We ran r²SCAN on K2BaIrO4 in I-4m2, tetragonal ((001) in-plane biaxial strain of +1%) and found that its largest atomic spin magnetic moment is 1.671 μB, its strain energy is 1.768 meV atom⁻¹ and its average in-plane stress (tensile positive) is 1.813 GPa.

When Y4RuIr in C2/c, monoclinic is calculated with BEEF-vdW, the density of states within about 0.4 eV of the Fermi energy is 0.838 states/eV per atom.

We ran r2SCAN with spin–orbit coupling on LaYBr6 in C2/m, monoclinic and found that its spin splitting of the valence band is 0.00 meV, its spin-splitting parameter α of the valence band is 0.00 eV Å, its SOC-induced conduction-band spin splitting is 0.00 meV and its linear spin-splitting coefficient of the conduction band is 0.00 eV Å.

When β′-MoO3 in P21/c is calculated with r²SCAN, the second-order elastic constant C44 is 36.3 GPa, the second-order elastic constant C55 is 47.6 GPa, the second-order elastic constant C66 is 58.4 GPa, the second-order elastic constant C15 is 11.5 GPa, the second-order elastic constant C25 is 18.2 GPa and the second-order elastic constant C35 is 10.8 GPa.

When LaCo2In9 in P6/mmm, hexagonal is calculated with r²SCAN, the number of 5d electrons per lanthanum atom in filled states is 1.9, the occupied La 5d band centre relative to E_F is -2.07 eV, the number of 4f electrons per lanthanum atom in filled states is 0.2, the occupied La 4f band centre relative to E_F is -1.16 eV, the number of 3d electrons per cobalt atom in filled states is 8.0 and the occupied Co 3d band centre relative to E_F is -1.77 eV.

When CSi3 in Fmm2 is calculated with PBEsol, the wavenumber of the lowest-lying optical phonon at the Brillouin zone centre (negative if imaginary) is 212.6 cm^-1.

We ran r2SCAN+rVV10 with HSE06 band edges on F-43m TiPtSn(110) on Fd-3m Ca2Nb2O7(110) and found that its VBO (TiPtSn relative to Ca2Nb2O7) is 2.20 eV and its CBO (TiPtSn relative to Ca2Nb2O7) is 0.48 eV.

When GaAl3PSb3 in R3m is calculated with PBEsol, the density of states within about 0.2 eV of the Fermi energy is 0.042 states/eV per atom, the shear modulus (VRH average) is 29.98 GPa, the E_VRH is 76.56 GPa, the single-crystal elastic constant C11 is 98.60 GPa, the single-crystal elastic constant C12 is 36.76 GPa and the single-crystal elastic constant C13 is 32.06 GPa.

We ran r2SCAN+rVV10 on ordered Zr0.5Ti0.5Al3 in P4/nmm, tetragonal (2:2 superlattice) and found that its V/N is 16.3 Å³/atom.

When Pb3CdSe4 in R-3m, rhombohedral is calculated with HSE06, the calculated energy gap is 0.89 eV.

When weissbergite (TlSbS2) in P-1, triclinic is calculated with HSE06, the calculated smallest direct gap is 2.24 eV. In the lab, it shows a smallest direct gap of 1.69 eV (300 K, reflectivity).

When Ba3PbCl8 in Pm, monoclinic is calculated with r²SCAN, the magnetization M is 0.00 μ_B/atom.

When the (110) surface of LaYInGa in P4mm (13.0 Å film) is calculated with r²SCAN, the vacuum work function is 3.41 eV.

When conduction electrons in BaGeB2S6 in P1, triclinic is calculated with r2SCAN with spin–orbit coupling, the peak τ-scaled power factor σS²/τ at 300 K is 12 ×10¹⁰ W/(m K² s), the peak τ-scaled power factor σS²/τ at 600 K is 22 ×10¹⁰ W/(m K² s) and the peak τ-scaled power factor σS²/τ at 900 K is 25 ×10¹⁰ W/(m K² s).

We ran r²SCAN on the (001) surface of Y2InAs2 in P4/nmm (remark: perhaps lowered by a distortion) and found that its surface energy per unit area is 0.40 J m-2.

When Mg_{Y} in Y4Hf3O12 in P-1, triclinic (2i site at (0.11, 0.13, 0.4), under the growth conditions most favorable for the defect) is calculated with r2SCAN with HSE06 band edges, the formation energy with the Fermi level at midgap is 0.11 eV.

We ran optPBE-vdW on ordered Ge0.9Sn0.1 in I-4, tetragonal ((001) in-plane biaxial strain of -0.8%) and found that its density of states within about 0.2 eV of the Fermi energy is 0.027 states/eV per atom, its strain energy is 1.166 meV atom⁻¹ and its average in-plane stress (tensile positive) is -0.828 GPa.

When Sc3RhO in Cmcm, orthorhombic is calculated with HSE06, the calculated energy gap is 0.00 eV.

When S substituting for Cl (4-fold site) in RbLiCl2 in Cmcm (1 in 24) is calculated with r²SCAN, the total spin magnetic moment of the cell is 1 μB and the largest atomic spin magnetic moment is 0.664 μB.

When La2ThSi3O11 in Pn-3 is calculated with r²SCAN, the magnetization M is 0.00 μ_B/atom.

When MgGa2Se2Te2 in C2, monoclinic is calculated with MACE-MPA-0 (machine-learned potential), the elastic Debye temperature θ_D is 203.5 K.

We ran r²SCAN on Y2Ni2Ga7Ge in I4mm, tetragonal and found that its average interband dielectric loss factor ε″ over the 800–2500 nm band is 41.

When Nd_{Mg} in chalcopyrite MgSiAs2 in I-42d, tetragonal (at the chemical potential limit most favorable to the defect) is calculated with r2SCAN with HSE06 band edges, the formation energy with the Fermi level at midgap is 2.00 eV.

When V_{N} in Ho2Si4CN6 in P21/c, monoclinic (Wyckoff 4e, x = 0.26, y = 0.53, z = 0.78) is calculated with r2SCAN with HSE06 band edges (remark: further charges may be stable), the zero-phonon transition energy for electron capture by the q = +3 defect is 3.23 eV, the lattice reorganization energy λ (e⁻ capture, initial q = +3) is 1.27 eV, the ⟨ħω⟩ (e⁻ capture, initial q = +3) is 55 meV, the classical barrier height E_b for radiationless electron capture at defect charge +3 is 0.76 eV, the peak photon energy emitted if electron capture by the +3 charge state is radiative is 1.96 eV and the photoluminescence linewidth at 300 K for recombination of a conduction-band electron with the defect in charge state +3 is 0.70 eV.